Simulation summary

Sr₄Nb₂O₉ (strontium niobium oxide) in P6₃/m, fluorine at the oxygen position, Wyckoff position 6h (0.45, 0.04, 0.25)
functional: r2SCAN with HSE06 band edges
ZPL for capture of a valence-band hole (initial charge state 0): 4.20 eV
E_rel (h⁺ capture at q = 0): 1.38 eV
average phonon energy for hole capture in charge state 0: 59 meV
lower bound on the Huang–Rhys factor S for hole capture in charge state 0: 23.2
emission maximum assuming radiative hole capture by a center of charge 0: 2.83 eV

Y6Bi5Te in C2/m
functional: r2SCAN+rVV10
mean imaginary part of the interband dielectric function from 800 to 2500 nm: 3.9

Mg₅Te₄S in I-4m2
functional: r2SCAN+rVV10
energy above the convex hull: 38 meV/atom
cohesive energy per atom: 3.34 eV/atom
theoretical density: 3.57 g/cm³
energy of formation including the spin-orbit interaction: -1.118 eV/atom

cubic SrN₂O₆(111) with a trigonal MgI₂(0001) overlayer
functional: r2SCAN+rVV10
work of separation W_sep: 0.141 J m-2
shortest interfacial contact distance: 3.39 Å
interface dipole barrier: -0.0612 eV

EuCa₃N₂I₂ in P3m1
functional: r²SCAN
energy above the convex hull: 5 meV/atom
cohesive energy per atom: 3.94 eV/atom
theoretical density: 4.94 g/cm³
energy of formation including the spin-orbit interaction: -1.371 eV/atom

Pt₃Ti₂S₄Se₆ in P3m1, 4 GPa
functional: mBEEF
electronic DOS in a window of about ±0.4 eV centered on the Fermi energy: 0.306 states/eV per atom

CeY₂NpO₈ (cerium yttrium neptunium oxide) in Pmmm
functional: r²SCAN
absolute value of the spin moment μ_S at the Np site (SOC included): 1.00 μB
net spin magnetisation including spin-orbit coupling: 0.96 μB per formula unit

TiNi₂P₂ (titanium nickel phosphide) in P-3m1
functional: r²SCAN
computed electronic band gap: 0.0 eV